Task: estimate the PBEsol+SOC result for Hf$_3$S$_4$Te$_4$V (No. 156) (remark: another spin order may be lower).
Answer: magnetic moment 1.17 μB per formula unit

Task: estimate the r²SCAN+rVV10 result for Cs2NbO3F (Amm2).
Answer: magnetic moment 0.00 μB per formula unit